{"compound": "Tl2CdSnTe4(100) slab", "space_group": "I-42m, #121", "system": "terminated by 2 Te, with Tl2CdSn beneath", "method": "r²SCAN+rVV10", "out-of-plane displacement of outer tellurium atoms (positive away from the slab centre) [angstrom]": 0.01}
{"compound": "NbN(331) slab", "space_group": "Fm-3m, #225", "system": "terminated by a half-occupied layer of Nb, with N beneath", "method": "r2SCAN", "out-of-plane displacement of outer niobium atoms (positive away from the slab centre) [angstrom]": -0.34}
{"compound": "Sc3AsTe3", "space_group": "P63/m", "system": "(30-31) surface, ending in half a plane of Te over half a plane of Te and ScAs", "method": "r²SCAN+rVV10", "out-of-plane displacement of outer tellurium atoms (positive away from the slab centre) [angstrom]": 0.02}
{"compound": "NbCrGe(10-10) slab", "space_group": "P-62m, #189", "system": "Nb-terminated, with Ge beneath", "method": "r2SCAN", "out-of-plane displacement of outer niobium atoms (positive away from the slab centre) [angstrom]": -0.30}
{"compound": "TiSn3O8(010) slab", "space_group": "Immm, #71", "system": "terminated by 2 O, with TiSn3O4 beneath", "method": "r2SCAN", "out-of-plane displacement of outer oxygen atoms (positive away from the slab centre) [angstrom]": 0.05}
{"compound": "Ti9O2N4", "space_group": "P-3c1", "system": "(11-23) surface, ending in half a plane of O2N4 over 9 Ti", "method": "r2SCAN", "out-of-plane displacement of outer nitrogen atoms (positive away from the slab centre) [angstrom]": -0.26, "out-of-plane displacement of outer oxygen atoms (positive away from the slab centre) [angstrom]": -0.23}
{"compound": "Sr6YRh(BO3)6(3-2-12) slab", "space_group": "R-3, #148", "system": "O-terminated, with O, O and O beneath", "method": "r2SCAN", "out-of-plane displacement of outer oxygen atoms (positive away from the slab centre) [angstrom]": -2.00}
{"compound": "Ba2PdAs2(100) slab", "space_group": "C2/m, #12", "system": "Ba-terminated, with As beneath", "method": "r²SCAN+rVV10", "out-of-plane displacement of outer barium atoms (positive away from the slab centre) [angstrom]": -0.18}
{"compound": "UP2S7(111) slab", "space_group": "Fddd, #70", "system": "terminated by a half-occupied layer of S, with a half-occupied layer of S and S beneath", "method": "r²SCAN+rVV10", "out-of-plane displacement of outer sulfur atoms (positive away from the slab centre) [angstrom]": -0.22}
{"compound": "K2GeF6", "space_group": "P-3m1", "system": "(0001) surface, ending in K over 3 F", "method": "r2SCAN", "out-of-plane displacement of outer potassium atoms (positive away from the slab centre) [angstrom]": -0.19}
{"compound": "CoSc7Cl12(10-10) slab", "space_group": "R-3, #148", "system": "Cl-terminated, with Cl, a half-occupied layer of Sc2Cl2, ScCl, Cl, ScCl and CoSc beneath", "method": "r2SCAN", "out-of-plane displacement of outer chlorine atoms (positive away from the slab centre) [angstrom]": -0.07}
{"compound": "Fe6GeSi(101) slab", "space_group": "P4/mmm, #123", "system": "terminated by a half-occupied layer of Fe, with 2 Fe and GeSi beneath", "method": "r2SCAN", "out-of-plane displacement of outer iron atoms (positive away from the slab centre) [angstrom]": -0.24}
{"compound": "D022-TiGa3", "space_group": "I4/mmm", "system": "(112) surface, ending in TiGa3 over TiGa3", "method": "r2SCAN", "out-of-plane displacement of outer titanium atoms (positive away from the slab centre) [angstrom]": -0.12}
{"compound": "YVO4(010) slab", "space_group": "Cmcm, #63", "system": "terminated by a half-occupied layer of Y, with 2 O beneath", "method": "r2SCAN", "out-of-plane displacement of outer yttrium atoms (positive away from the slab centre) [angstrom]": -0.98}
{"compound": "VAuGa(101) slab", "space_group": "P4/nmm, #129", "system": "Au-terminated, with V beneath", "method": "r2SCAN", "out-of-plane displacement of outer gold atoms (positive away from the slab centre) [angstrom]": -0.37}
{"compound": "Ba3MgRu2O9(10-10) slab", "space_group": "P6_3/mmc, #194", "system": "terminated by a half-occupied layer of Ba2Mg2, with O beneath", "method": "r2SCAN", "out-of-plane displacement of outer barium atoms (positive away from the slab centre) [angstrom]": -0.18, "out-of-plane displacement of outer magnesium atoms (positive away from the slab centre) [angstrom]": -0.45}
{"compound": "M-GdTaO4(010) slab", "system": "terminated by 2 O, with Gd beneath", "method": "r2SCAN", "out-of-plane displacement of outer oxygen atoms (positive away from the slab centre) [angstrom]": -0.02}
{"compound": "ScMg2Ag(110) slab", "space_group": "F-43m, #216", "system": "ScMg2Ag-terminated, with ScMg2Ag beneath", "method": "r2SCAN", "out-of-plane displacement of outer silver atoms (positive away from the slab centre) [angstrom]": -0.21, "out-of-plane displacement of outer scandium atoms (positive away from the slab centre) [angstrom]": -0.14}
{"compound": "NbPt(001) slab", "space_group": "Pmma, #51", "system": "Pt-terminated, with Nb beneath", "method": "r2SCAN", "out-of-plane displacement of outer platinum atoms (positive away from the slab centre) [angstrom]": -0.17}
{"compound": "pyrite-type MnTe2(100) slab", "system": "Te-terminated, with Mn beneath", "method": "r²SCAN+rVV10", "out-of-plane displacement of outer tellurium atoms (positive away from the slab centre) [angstrom]": 0.08}
{"compound": "Y2Pt2In(201) slab", "space_group": "P4/mbm, #127", "system": "Pt-terminated, with Y beneath", "method": "r2SCAN", "out-of-plane displacement of outer platinum atoms (positive away from the slab centre) [angstrom]": -0.25}
{"compound": "Ba3CaPdO6(11-20) slab", "space_group": "R-3c, #167", "system": "terminated by 2 Ba, with 2 O beneath", "method": "r2SCAN", "out-of-plane displacement of outer barium atoms (positive away from the slab centre) [angstrom]": -0.16}
{"compound": "LiCoF4(010) slab", "space_group": "P2_1/c, #14", "system": "F-terminated, with F and LiCo beneath", "method": "r²SCAN+U", "out-of-plane displacement of outer fluorine atoms (positive away from the slab centre) [angstrom]": -0.04}
{"compound": "Ba2SiTe4", "space_group": "P21/m", "system": "(001) surface, ending in Ba over Te", "method": "r²SCAN+rVV10", "out-of-plane displacement of outer barium atoms (positive away from the slab centre) [angstrom]": -0.40}